Within HSE06 with spin-orbit coupling where it matters, at 300 K, chalcopyrite ZnSnP<sub>2</sub> (space group I-42d) is found to have a hole density-of-states effective mass (HSE06) of 0.73 m0. Within HSE06 with spin-orbit coupling where it matters, at 300 K, CsAu (space group Fm-3m) is found to have a hole density-of-states effective mass (HSE06) of 1.49 m0.